V₃B₄ (001) (Immm)/FeSe₂ (101) (Pnnm) interface by r2SCAN+rVV10 -> shortest interatomic distance across the interface 2.38 Å, interface dipole potential step ΔV -0.382 eV
Zn₃V₂O₈ in C2/m, monoclinic by r2SCAN+U -> ΔHf -2.1 eV atom⁻¹
HfSn₂Se₅Te in Cm, monoclinic by optB86b-vdW -> theoretical electronic band gap 0.0 eV
SrBi₄Si₃O₁₃ in P6₃, hexagonal by r2SCAN shifted to the HSE06 gap -> refractive index n (λ → ∞) 2.03, optical dielectric constant 4.11, real part of the complex refractive index at 589 nm 2.08, long-wavelength Δn 0.042, birefringence Δn at 589 nm 0.050, V-number 29
V₆SnGe in Pm3̄, cubic by DFT-r2SCAN -> ⟨q_Bader⟩(V) 0.44 e, ⟨q_Bader⟩(Sn) -1.29 e, ⟨q_Bader⟩(Ge) -1.33 e
TmPd₂Ge in Pnma, orthorhombic by DFT-r2SCAN -> colour parameter L* 78, CIELAB red-green coordinate a* -1, color parameter b* 5, CIELAB chroma 5
Y₃Ni₄ in Immm, orthorhombic by DFT-r2SCAN -> ΔHf -0.4 eV atom⁻¹
interface between a-Al₂Zr₂O₇ and ML WS₂ by DFT-r2SCAN (remark: a learned potential made the glass; this method failed its lab check) -> gate insulator density ρ_ins 4.207 g/cm^3, ion-clamped dielectric constant of the insulator 3.596
LaCu₂Zn₂ in I4/mmm, tetragonal, +1% isotropic strain within the (110) plane by DFT-PBEsol -> V/N 18 Å3/atom
Rh (001) coating on Y₂Si₂O₇ (111) (thortveitite structure) by r2SCAN+rVV10 (remark: this method failed a lab check: a work of adhesion's change between two substrates) -> interfacial cleavage energy 1.13 J/m^2, work of adhesion (lesser of the work of separation and twice the metal surface energy) 1.13 J/m^2, contact angle θ 129 degrees
amorphous SrTiO3, C on O's site, mean over sites by DFT-HSE06 (remark: this method failed its lab check; a learned potential made the glass) -> (+1/-2) charge transition level above the VBM 3.42 eV, (+1/-2) charge transition level below the CBM 1.39 eV
ScMoO4 in Pbcn by r2SCAN+U -> modulus of rigidity 85 GPa, Young's modulus 221 GPa
Pt₃TiO₈ in P1̄, triclinic, temperature: 300, grain: 50 by r2SCAN+U -> maximum directional κL at 300 K from the r2SCAN+U phonon Boltzmann transport equation 47.23 W/(m·K), r2SCAN+U BTE mean phonon thermal conductivity at 300 K neglecting phonon-isotope scattering 28.43 W/(m·K), four-phonon scattering fraction for heat-carrying modes at 300 K from the Boltzmann transport equation with r2SCAN+U 2.9 %, MFP above which phonons contribute half of κL at 300 K from the Boltzmann transport equation with r²SCAN+U 180.2 nm, κL along a at 300 K (BTE, r2SCAN+U) 23.89 W/(m·K), r2SCAN+U phonon thermal conductivity in the b direction at 300 K from the Boltzmann transport equation 16.28 W/(m·K)
Sr₄Po₃S in Pm3̄m, cubic by DFT-r2SCAN -> lattice parameter along the a axis 6.688 Å, crystallographic density Dx 5.604 g/cm^3, mean nearest-neighbour distance 3.344 Å
BaAlNbO5 in C2/c, Mg on Al's site, in the growth that favours it most by r2SCAN with HSE06 band edges (remark: further charges may be stable) -> midgap formation energy 0.62 eV
BaRhSnGe in P4/nmm by DFT-r2SCAN -> number of electrons in occupied 5p states per Sn atom 2.9, Sn 5p-band center vs. EF (occupied states) -2.32 eV, number of electrons in occupied 4s states per Ge atom 1.6, Ge 4s-band center vs. EF (occupied states) -8.83 eV, number of electrons in occupied 4p states per Ge atom 3.1, Ge 4p-band center vs. EF (occupied states) -2.99 eV